DFT results

Within a dielectric-dependent hybrid+SOC, KNbO3/LaAl0.25Sc0.75O3 on KNbO3(001) is found to have a valence band step from LaAl<sub>0.25</sub>Sc<sub>0.75</sub>O<sub>3</sub> to KNbO<sub>3</sub> of 0.102 eV, a calculated energy gap of KNbO<sub>3</sub> of 2.889 eV and a calculated energy gap of LaAl<sub>0.25</sub>Sc<sub>0.75</sub>O<sub>3</sub> of 6.278 eV.
the Sr<sub>0.5</sub>Pb<sub>0.5</sub>Zr<sub>0.75</sub>Ti<sub>0.25</sub>O<sub>3</sub>/PbSn<sub>0.5</sub>Ti<sub>0.5</sub>O<sub>3</sub> interface, strained to PbSn<sub>0.5</sub>Ti<sub>0.5</sub>O<sub>3</sub> (001) was studied in a dielectric-dependent hybrid+SOC, where its valence band step from PbSn<sub>0.5</sub>Ti<sub>0.5</sub>O<sub>3</sub> to Sr<sub>0.5</sub>Pb<sub>0.5</sub>Zr<sub>0.75</sub>Ti<sub>0.25</sub>O<sub>3</sub> equals 0.087 eV, its calculated energy gap of Sr<sub>0.5</sub>Pb<sub>0.5</sub>Zr<sub>0.75</sub>Ti<sub>0.25</sub>O<sub>3</sub> equals 3.565 eV and its calculated energy gap of PbSn<sub>0.5</sub>Ti<sub>0.5</sub>O<sub>3</sub> equals 3.298 eV.
the ZnS<sub>0.3125</sub>Se<sub>0.5</sub>Te<sub>0.1875</sub>/AlAs<sub>0.75</sub>P<sub>0.1875</sub>Sb<sub>0.0625</sub> interface, strained to Ge (110) was studied in HSE06+SOC, where its valence band step from AlAs<sub>0.75</sub>P<sub>0.1875</sub>Sb<sub>0.0625</sub> to ZnS<sub>0.3125</sub>Se<sub>0.5</sub>Te<sub>0.1875</sub> equals -0.374 eV, its calculated energy gap of ZnS<sub>0.3125</sub>Se<sub>0.5</sub>Te<sub>0.1875</sub> equals 2.105 eV and its calculated energy gap of AlAs<sub>0.75</sub>P<sub>0.1875</sub>Sb<sub>0.0625</sub> equals 1.839 eV.
SrZr0.5Ti0.5O3/LaScO3 on SrZr0.5Ti0.5O3(001) was studied in a dielectric-dependent hybrid+SOC, where its valence band step from LaScO<sub>3</sub> to SrZr<sub>0.5</sub>Ti<sub>0.5</sub>O<sub>3</sub> equals -0.155 eV, its calculated energy gap of SrZr<sub>0.5</sub>Ti<sub>0.5</sub>O<sub>3</sub> equals 4.598 eV and its calculated energy gap of LaScO<sub>3</sub> equals 6.190 eV.
the β-Al<sub>1.5</sub>In<sub>0.5</sub>O<sub>3</sub>/β-In<sub>0.25</sub>Ga<sub>1.75</sub>O<sub>3</sub> interface, strained to β-Ga<sub>2</sub>O<sub>3</sub> (−201) was studied in a dielectric-dependent hybrid+SOC (remark: this method failed a lab check: barrier for holes), where its valence band step from β-In<sub>0.25</sub>Ga<sub>1.75</sub>O<sub>3</sub> to β-Al<sub>1.5</sub>In<sub>0.5</sub>O<sub>3</sub> equals -0.200 eV.
Within a dielectric-dependent hybrid+SOC, the LaAl<sub>0.75</sub>In<sub>0.25</sub>O<sub>3</sub>/NaTa<sub>0.75</sub>Nb<sub>0.25</sub>O<sub>3</sub> interface, strained to SrTiO<sub>3</sub> (001) is found to have a valence band step from NaTa<sub>0.75</sub>Nb<sub>0.25</sub>O<sub>3</sub> to LaAl<sub>0.75</sub>In<sub>0.25</sub>O<sub>3</sub> of 0.424 eV, a calculated energy gap of LaAl<sub>0.75</sub>In<sub>0.25</sub>O<sub>3</sub> of 6.36 eV and a calculated energy gap of NaTa<sub>0.75</sub>Nb<sub>0.25</sub>O<sub>3</sub> of 4.07 eV.
the Ba<sub>0.5</sub>Pb<sub>0.5</sub>SnO<sub>3</sub>/Ba<sub>0.5</sub>Pb<sub>0.5</sub>ZrO<sub>3</sub> interface, strained to Ba<sub>0.5</sub>Pb<sub>0.5</sub>SnO<sub>3</sub> (001) was studied in a dielectric-dependent hybrid+SOC, where its valence band step from Ba<sub>0.5</sub>Pb<sub>0.5</sub>ZrO<sub>3</sub> to Ba<sub>0.5</sub>Pb<sub>0.5</sub>SnO<sub>3</sub> equals -0.647 eV, its calculated energy gap of Ba<sub>0.5</sub>Pb<sub>0.5</sub>SnO<sub>3</sub> equals 3.025 eV and its calculated energy gap of Ba<sub>0.5</sub>Pb<sub>0.5</sub>ZrO<sub>3</sub> equals 4.218 eV.
the SrTiO<sub>3</sub>/Ca<sub>0.5</sub>Pb<sub>0.5</sub>Hf<sub>0.5</sub>Ge<sub>0.5</sub>O<sub>3</sub> interface, strained to SrTiO<sub>3</sub> (001) was studied in a dielectric-dependent hybrid+SOC, where its valence band step from Ca<sub>0.5</sub>Pb<sub>0.5</sub>Hf<sub>0.5</sub>Ge<sub>0.5</sub>O<sub>3</sub> to SrTiO<sub>3</sub> equals -0.852 eV, its calculated energy gap of SrTiO<sub>3</sub> equals 3.447 eV and its calculated energy gap of Ca<sub>0.5</sub>Pb<sub>0.5</sub>Hf<sub>0.5</sub>Ge<sub>0.5</sub>O<sub>3</sub> equals 4.424 eV.
the La<sub>0.5</sub>Bi<sub>0.5</sub>GaO<sub>3</sub>/PbTiO<sub>3</sub> interface, strained to SrTiO<sub>3</sub> (001) was studied in a dielectric-dependent hybrid+SOC, where its valence band step from PbTiO<sub>3</sub> to La<sub>0.5</sub>Bi<sub>0.5</sub>GaO<sub>3</sub> equals -0.500 eV, its calculated energy gap of La<sub>0.5</sub>Bi<sub>0.5</sub>GaO<sub>3</sub> equals 4.110 eV and its calculated energy gap of PbTiO<sub>3</sub> equals 2.410 eV.
the PbTiO<sub>3</sub>/AgTaO<sub>3</sub> interface, strained to AgTaO<sub>3</sub> (001) was studied in a dielectric-dependent hybrid+SOC, where its valence band step from AgTaO<sub>3</sub> to PbTiO<sub>3</sub> equals 0.545 eV, its calculated energy gap of PbTiO<sub>3</sub> equals 2.461 eV and its calculated energy gap of AgTaO<sub>3</sub> equals 3.324 eV.
Within HSE06+SOC, In0.1875Ga0.8125N/GaN on Al0.1875Ga0.8125N(0001) (remark: this method failed a lab check: barrier for holes) is found to have a valence band step from GaN to In<sub>0.1875</sub>Ga<sub>0.8125</sub>N of 0.303 eV.
the KTa<sub>0.25</sub>Nb<sub>0.75</sub>O<sub>3</sub>/Sr<sub>0.5</sub>Pb<sub>0.5</sub>HfO<sub>3</sub> interface, strained to Sr<sub>0.5</sub>Pb<sub>0.5</sub>HfO<sub>3</sub> (001) was studied in a dielectric-dependent hybrid+SOC, where its valence band step from Sr<sub>0.5</sub>Pb<sub>0.5</sub>HfO<sub>3</sub> to KTa<sub>0.25</sub>Nb<sub>0.75</sub>O<sub>3</sub> equals -0.505 eV, its calculated energy gap of KTa<sub>0.25</sub>Nb<sub>0.75</sub>O<sub>3</sub> equals 2.82 eV and its calculated energy gap of Sr<sub>0.5</sub>Pb<sub>0.5</sub>HfO<sub>3</sub> equals 4.27 eV.
Within a dielectric-dependent hybrid+SOC, the CaSn<sub>0.25</sub>Ti<sub>0.75</sub>O<sub>3</sub>/KNbO<sub>3</sub> interface, strained to GdScO<sub>3</sub> (001) is found to have a valence band step from KNbO<sub>3</sub> to CaSn<sub>0.25</sub>Ti<sub>0.75</sub>O<sub>3</sub> of -0.215 eV, a calculated energy gap of CaSn<sub>0.25</sub>Ti<sub>0.75</sub>O<sub>3</sub> of 4.109 eV and a calculated energy gap of KNbO<sub>3</sub> of 2.932 eV.
Within a dielectric-dependent hybrid+SOC, SrHfO3/BiInO3 on BiInO3(001) is found to have a valence band step from BiInO<sub>3</sub> to SrHfO<sub>3</sub> of -1.126 eV, a calculated energy gap of SrHfO<sub>3</sub> of 6.436 eV and a calculated energy gap of BiInO<sub>3</sub> of 3.432 eV.
Within a dielectric-dependent hybrid+SOC, the PbTiO<sub>3</sub>/PbHf<sub>0.25</sub>Ti<sub>0.75</sub>O<sub>3</sub> interface, strained to PbTiO<sub>3</sub> (001) is found to have a valence band step from PbHf<sub>0.25</sub>Ti<sub>0.75</sub>O<sub>3</sub> to PbTiO<sub>3</sub> of -0.005 eV, a calculated energy gap of PbTiO<sub>3</sub> of 2.467 eV and a calculated energy gap of PbHf<sub>0.25</sub>Ti<sub>0.75</sub>O<sub>3</sub> of 2.488 eV.
Within a dielectric-dependent hybrid+SOC, the Ca<sub>0.5</sub>Pb<sub>0.5</sub>SnO<sub>3</sub>/LaGaO<sub>3</sub> interface, strained to BaTiO<sub>3</sub> (001) is found to have a valence band step from LaGaO<sub>3</sub> to Ca<sub>0.5</sub>Pb<sub>0.5</sub>SnO<sub>3</sub> of 0.828 eV, a calculated energy gap of Ca<sub>0.5</sub>Pb<sub>0.5</sub>SnO<sub>3</sub> of 3.377 eV and a calculated energy gap of LaGaO<sub>3</sub> of 5.449 eV.
Within a dielectric-dependent hybrid+SOC, the β-Al<sub>0.25</sub>In<sub>0.25</sub>Ga<sub>1.5</sub>O<sub>3</sub>/β-Al<sub>0.5</sub>Ga<sub>1.5</sub>O<sub>3</sub> interface, strained to β-In<sub>0.25</sub>Ga<sub>1.75</sub>O<sub>3</sub> (010) (remark: this method failed a lab check: barrier for holes) is found to have a valence band step from β-Al<sub>0.5</sub>Ga<sub>1.5</sub>O<sub>3</sub> to β-Al<sub>0.25</sub>In<sub>0.25</sub>Ga<sub>1.5</sub>O<sub>3</sub> of -0.0805 eV.
Within HSE06+SOC, the GaN/Al<sub>0.3125</sub>Ga<sub>0.6875</sub>N interface, strained to GaN (10−10) (remark: this method failed a lab check: barrier for holes) is found to have a valence band step from Al<sub>0.3125</sub>Ga<sub>0.6875</sub>N to GaN of 0.180 eV.
the GaP<sub>0.6875</sub>Sb<sub>0.3125</sub>/Zn<sub>0.25</sub>Cd<sub>0.125</sub>Mg<sub>0.625</sub>S<sub>0.875</sub>Te<sub>0.125</sub> interface, strained to AlAs<sub>0.8125</sub>P<sub>0.1875</sub> (110) was studied in HSE06+SOC, where its valence band step from Zn<sub>0.25</sub>Cd<sub>0.125</sub>Mg<sub>0.625</sub>S<sub>0.875</sub>Te<sub>0.125</sub> to GaP<sub>0.6875</sub>Sb<sub>0.3125</sub> equals 1.56 eV, its calculated energy gap of GaP<sub>0.6875</sub>Sb<sub>0.3125</sub> equals 1.44 eV and its calculated energy gap of Zn<sub>0.25</sub>Cd<sub>0.125</sub>Mg<sub>0.625</sub>S<sub>0.875</sub>Te<sub>0.125</sub> equals 2.95 eV.
the Sr<sub>0.5</sub>Pb<sub>0.5</sub>TiO<sub>3</sub>/KNbO<sub>3</sub> interface, strained to PrScO<sub>3</sub> (001) was studied in a dielectric-dependent hybrid+SOC, where its valence band step from KNbO<sub>3</sub> to Sr<sub>0.5</sub>Pb<sub>0.5</sub>TiO<sub>3</sub> equals 0.732 eV, its calculated energy gap of Sr<sub>0.5</sub>Pb<sub>0.5</sub>TiO<sub>3</sub> equals 2.640 eV and its calculated energy gap of KNbO<sub>3</sub> equals 2.821 eV.
Within HSE06+SOC, the Hg<sub>0.4375</sub>Cd<sub>0.5625</sub>S<sub>0.375</sub>Se<sub>0.625</sub>/In<sub>0.8125</sub>Al<sub>0.1875</sub>As interface, strained to Zn<sub>0.0625</sub>Cd<sub>0.9375</sub>Se (110) is found to have a valence band step from In<sub>0.8125</sub>Al<sub>0.1875</sub>As to Hg<sub>0.4375</sub>Cd<sub>0.5625</sub>S<sub>0.375</sub>Se<sub>0.625</sub> of -0.545 eV, a calculated energy gap of Hg<sub>0.4375</sub>Cd<sub>0.5625</sub>S<sub>0.375</sub>Se<sub>0.625</sub> of 0.781 eV and a calculated energy gap of In<sub>0.8125</sub>Al<sub>0.1875</sub>As of 0.537 eV.
BaTiO3/SrZrO3 on SrZrO3(001) was studied in a dielectric-dependent hybrid+SOC, where its valence band step from SrZrO<sub>3</sub> to BaTiO<sub>3</sub> equals 0.964 eV, its calculated energy gap of BaTiO<sub>3</sub> equals 3.009 eV and its calculated energy gap of SrZrO<sub>3</sub> equals 5.925 eV.